Computed values

beta-Sr2SiO4 [P21/c] by HSE -> HSE06 Fermi surface complexity factor for electrons 1, m_e* (HSE06, lightest direction) 0.40 mₑ, effective mass m* of electrons along the axis of largest mass from the HSE06 hybrid functional 0.47 mₑ, smallest HSE06-calculated vertical energy difference between the electron band and the next band near the CB edge 1.03 eV, assured electron complexity factor (HSE06) 1, assured electron DOS mass m_de calculated with the HSE06 hybrid functional 0.43 mₑ
HgGa4Sb4Te [R3m] by HSE -> HSE06 Fermi surface complexity factor for electrons 0.8, m_e* (HSE06, lightest direction) 0.03 mₑ, effective mass m* of electrons along the axis of largest mass from the HSE06 hybrid functional 0.04 mₑ, smallest HSE06-calculated vertical energy difference between the electron band and the next band near the CB edge 0.20 eV, assured electron complexity factor (HSE06) 0.8, assured electron DOS mass m_de calculated with the HSE06 hybrid functional 0.03 mₑ
BaS3Sn [P21/c, monoclinic] by HSE -> HSE06 Fermi surface complexity factor for electrons 2.5, m_e* (HSE06, lightest direction) 0.45 mₑ, effective mass m* of electrons along the axis of largest mass from the HSE06 hybrid functional 2.39 mₑ, smallest HSE06-calculated vertical energy difference between the electron band and the next band near the CB edge 0.00 eV, assured electron complexity factor (HSE06) 2.5, assured electron DOS mass m_de calculated with the HSE06 hybrid functional 1.69 mₑ
BiO4Sc [P2/c, monoclinic] by HSE -> HSE06 Fermi surface complexity factor for electrons 1, m_e* (HSE06, lightest direction) 0.36 mₑ, effective mass m* of electrons along the axis of largest mass from the HSE06 hybrid functional 0.75 mₑ, smallest HSE06-calculated vertical energy difference between the electron band and the next band near the CB edge 1.63 eV, assured electron complexity factor (HSE06) 1, assured electron DOS mass m_de calculated with the HSE06 hybrid functional 0.44 mₑ
CuZn2GaS4 [I-42m] by HSE -> HSE06 Fermi surface complexity factor for electrons 1, m_e* (HSE06, lightest direction) 0.21 mₑ, effective mass m* of electrons along the axis of largest mass from the HSE06 hybrid functional 0.21 mₑ, smallest HSE06-calculated vertical energy difference between the electron band and the next band near the CB edge 0.91 eV, assured electron complexity factor (HSE06) 1, assured electron DOS mass m_de calculated with the HSE06 hybrid functional 0.20 mₑ